* Ga2GeS5 (Cmcm): PBEsol formation enthalpy -0.3 eV atom⁻¹
* CoSn-type RhPb(10-11) surface, Pb-terminated, with RhPb beneath: r2SCAN workfunction 4.1 eV
* Li3NbS2Se2 (Cmm2): PBEsol theoretical density 2.456 g cm⁻³, mean NN distance 2.379 angstrom, unit-cell parameter a 8.417 angstrom, b 8.838 angstrom, unit-cell edge length c 6.105 angstrom, average Li-site bond length (4 nearest neighbors) 2.558 angstrom
* fcc Cu(100) on chalcopyrite MgGeP2(001): r²SCAN+rVV10 minimum interfacial distance 2.25 angstrom
* YAl4 (Imma, no. 74): r2SCAN CIE L* 85, color coordinate a* 1, CIE b* -1, C* value in CIELAB color space 1
* RuSbAs(1 0 0) surface (Pmn21, no. 31), RuSbAs-terminated, with RuSbAs beneath, from the bulk band edges: r2SCAN surface ionization potential (IP) 4.5 eV
* TaRhPd6 (I4/mmm, no. 139): r2SCAN average volume of tantalum atoms by Bader partitioning 12.3 Å3, average volume of rhodium atoms by Bader partitioning 15.2 Å3, average volume of palladium atoms by Bader partitioning 15.3 Å3
* AgP3O6 (P2/m, no. 10): HSE06 softest optical mode frequency at q = 0 (negative if unstable) -330.3 cm⁻¹
* Co2AuCu2In (P3m1): LDA DOS within ~0.2 eV of E_F 1.132 states/eV per atom, spin polarization P close to the Fermi level -61.54 %, largest single-site spin moment (m_max) 1.052 μ_B
* LaTa3O9 (P21/m, no. 11), O-site vacancy (VO), 2e site (0.08, 0.25, 0.99): DD-RSH-CAM (remark: further charges may be stable; By its imaginary polar vibration the perfect crystal would distort at 0 K, and these numbers are for the undistorted form) (+2/+1) thermodynamic transition level above the valence band edge 5.74 eV, (+2/+1) thermodynamic transition level below the conduction band edge 0.00 eV, (+1/0) thermodynamic transition level above the valence band edge 5.74 eV, (+1/0) thermodynamic transition level below the conduction band edge 0.00 eV
* HgCd3S4 (P-43m, no. 215): r2SCAN (remark: signs depend on the cell's orientation) second-order NLO tensor element d14 27.7 pm/V
* Zr2VB4 (Immm, no. 71), under biaxial strain of -1.2% in the (001) plane: r²SCAN+rVV10 volume 11 Å3/atom
* NpPt (Cmcm, no. 63): r2SCAN NN Np–Pt separation 2.93 angstrom
* TiRuGa (I4mm, no. 107): r2SCAN 3d orbital population per Ti atom (occupied states) 2.8, occupied Ti 3d band center relative to the Fermi level -2.31 eV, 4d orbital population per Ru atom (occupied states) 7.4, occupied Ru 4d band center relative to the Fermi level -2.89 eV, 4s orbital population per Ga atom (occupied states) 1.1, occupied Ga 4s band center relative to the Fermi level -7.55 eV
* CeTi2O6 (C2/c, no. 15): r2SCAN 2p orbital population per O atom (occupied states) 4.8, band center ε_2p − E_VBM of occupied O states -1.96 eV
* Rb2TaBr4F2 (C2/m, no. 12): r²SCAN+rVV10 shifted to the HSE06 gap computed absorption threshold measured from the band-gap energy 0.24 eV, threshold energy for direct absorption of 10 per micrometer 2.82 eV, direct optical absorption coefficient α at λ = 589 nm 0.00 per μm, theoretical maximum power conversion efficiency of a 0.5 μm thick solar cell from direct absorption 3.8 %